Calculated properties

formula & symmetry & system & functional & remark & result & experiment \\
\hline
perovskite ZnGeO$_3$ & Pnma & calcium substituting for germanium & the study of a defect (r2SCAN, against HSE06's band edges, with one trapped carrier's self-interaction removed) & - & defect formation energy at mid-gap under the most favorable growth conditions 3.98 eV & - \\
C$_3$H$_3$MnNaO$_6$ & P2$_1$3 & - & r2SCAN+U+rVV10 & - & 3d orbital population per Mn atom (occupied states) 5.2; normalized first moment of the occupied Mn 3d projected density of states about the VBM -1.98 eV; 1s orbital population per H atom (occupied states) 0.8; normalized first moment of the occupied H 1s projected density of states about the VBM -6.48 eV; 2p orbital population per C atom (occupied states) 2.0; normalized first moment of the occupied C 2p projected density of states about the VBM -7.01 eV & - \\
Zr$_4$NiSn & P4/mcc & - & DFT-r2SCAN & - & total m$_s$ (with SOC) 0.12 μB per formula unit & - \\
K$_2$CaCeSe$_4$ & P2/m & - & r2SCAN+rVV10 shifted to the HSE06 gap & - & calculated optical absorption onset relative to E$_g$ 0.38 eV; optical absorption edge at 10 μm⁻¹ (direct transitions only) 2.61 eV; direct absorption coefficient at 589 nm 0.22 per μm; theoretical maximum power conversion efficiency of a 0.5 μm thick solar cell from direct absorption 15.7 % & - \\
Y$_4$PdSe$_3$ & Cmmm & - & DFT-r2SCAN & - & Re(ε) at 633 nm 2.8; ε$_2$ at 633 nm 7.0 & - \\
amorphous Si54Al22B17P7 oxide & - & - & r2SCAN+rVV10 & a learned potential made the glass & mass density 2.228 g/cm³; Young's modulus 62.808 GPa; cation coordination number (mean) 3.890; average distance between bonded atoms 1.613 Å; ΔE$_{form}$ -2.872 eV/atom & - \\
Ba$_3$In$_2$O$_6$(001)/NaBr(100) interface & - & - & r2SCAN+rVV10 & - & separation work 0.773 J/m^2; minimum distance across the interface d$_{min}$ 2.37 Å; interface dipole (ID) -1.49 eV & - \\
Cr$_2$AlC & R$\bar{3}$m & - & DFT-r2SCAN & - & slope of ln(magnetic moment) vs. ln(volume) 1.46; incompressibility K 136 GPa & Cr2AlC (MAX phase, P63/mmc): bulk modulus 165 GPa \\